DFT results

formula, symmetry, system, method, remark, result
MoBrCl3, "P-1, no. 2", -, r²SCAN+U+rVV10, -, highest spin moment in any atom-centred sphere 1.44 μB
ScCu4ZnAl2, "R-3m, no. 166", -, DFT-r2SCAN, -, 3d orbital population per Sc atom (occupied states) 2.0; centre of gravity of the occupied Sc 3d states with respect to the Fermi energy -2.03 eV; 3d orbital population per Cu atom (occupied states) 9.7; centre of gravity of the occupied Cu 3d states with respect to the Fermi energy -3.63 eV; 3d orbital population per Zn atom (occupied states) 10; centre of gravity of the occupied Zn 3d states with respect to the Fermi energy -7.84 eV
LiNbTe3O12, "P2, no. 3", -, DFT-r2SCAN, -, m_e* along b 0.53 m0; effective mass of electrons at an angle of 5° to the normal of the ab plane 0.56 m0; electron effective mass in a direction tilted 5 degrees from the a axis 0.81 m0
EuCd(OH)2Cl2, P3m1, -, DFT-r2SCAN, -, saturation magnetization 0.61 T; spin polarisation P(E_F) 87 %
Np3S5, "Pnma, no. 62", -, DFT-r2SCAN, -, hull distance 0.0 meV per atom; atomisation energy per atom 5.59 eV per atom; crystal density 8.06 g cm⁻³; formation energy E_f calculated with spin–orbit coupling (SOC) -2.064 eV per atom
BaLa2Se4, "I-42d, no. 122", -, r²SCAN and r²SCAN+rVV10, -, max. polar LO freq. 210 cm^-1
cubic PdCu3 (111)/fcc Al (111) stack, -, -, r²SCAN+rVV10, -, W_sep 3.23 J/m²; smallest cross-interface atomic separation 2.38 Å; work function of PdCu3 minus that of Al 0.83 eV
NaMnInBr4, P21/m, -, r²SCAN+U+rVV10, -, separation of the two highest valence bands in the VBM spin channel 0.00 eV
Sc3ZrFe8, "R3m, no. 160", -, DFT-r2SCAN, -, single-crystal elastic constant C11 241 GPa; single-crystal elastic constant C12 83.4 GPa; single-crystal elastic constant C13 76.5 GPa; single-crystal elastic constant C33 248 GPa; single-crystal elastic constant C44 70.7 GPa; single-crystal elastic constant C14 -11.1 GPa
YSc2InO, "P4/mmm, no. 123", -, DFT-r2SCAN, -, ε′(633 nm) -3.0; ε_2 at 633 nm 22
CaGaIO6, "P-31c, no. 163", -, DFT-r2SCAN, -, ΔE(VB1–VB2) 0.00 eV
MgTi4InN2, "P-6m2, no. 187", -, DFT-r2SCAN, -, atomic volume 14.5 Å^3/atom
"tetragonal AlInP2 (112) [zincblende (110)]/cubic SiGe (110) junction, fit 2", -, -, r²SCAN+rVV10, not checked against measurements, valence band offset E_v(AlInP2) − E_v(SiGe) -0.89 eV
AgZn6Al2, "C2/m, no. 12", -, DFT-r2SCAN, "metallic, and in good metals electrons carry most of the heat", ratio of bulk to shear moduli (K/G) 2.00; speed of longitudinal sound waves 4.26 km/s; transverse elastic wave velocity v_t 2.33 km/s; Debye-averaged speed of sound 2.60 km/s; Θ_D 307 K; minimum lattice thermal conductivity 0.78 W/m·K
La2Ir3Ge5, "Ibam, no. 72", -, DFT-r2SCAN, -, Fermi-level density of states g(E_F) in the presence of SOC 0.35 per eV per atom
HgSe0.238Te0.762, "P3_221, no. 154", random mixed crystal, r²SCAN+rVV10, -, atomic volume 29.8 Å^3/atom
FeCoB2, "Amm2, no. 38", -, PBEsol+DMFT, -, highest long-lived on-site d-electron moment in the paramagnetic (PM) phase 0.524 μB; largest equal-time local magnetic moment of any d shell 1.763 μB; quasi-particle mass in units of the bare band mass 1.728
RbBaSnNbO6, "F-43m, no. 216", -, G0W0 with the Bethe-Salpeter equation (from r²SCAN), -, calculated E_g^opt (G0W0+BSE) 4.13 eV; lowest direct excitonic transition energy from G₀W₀ and the Bethe–Salpeter equation 4.18 eV; calculated exciton binding energy E_b accounted for in the optical band gap 0.84 eV
Mg2Ni3Si, R-3m, "(21-31) surface, no spin", DFT-r2SCAN, -, surface energy γ 1.96 J/m²
V3Mn3Si2, "R32, no. 155", -, DFT-r2SCAN, -, crystal density 6.46 g cm⁻³
CsCuMnCl5, C2/c, -, r²SCAN+U+rVV10, -, distance between the nearest copper and chlorine atoms 2.27 Å; distance between the nearest manganese and chlorine atoms 2.42 Å; distance between the nearest cesium and chlorine atoms 3.33 Å
Na5FeO4, "Pbca, no. 61", -, r²SCAN+U, -, formation energy per atom -1.61 eV per atom
RbCaPuBr6, "P-31c, no. 163", -, r²SCAN+rVV10, -, calculated electronic band gap 1.09 eV
Al gate on ZrO2, -, -, r²SCAN with HSE06 band edges, a learned potential made the glass; doubtful, hole injection barrier 4.29 eV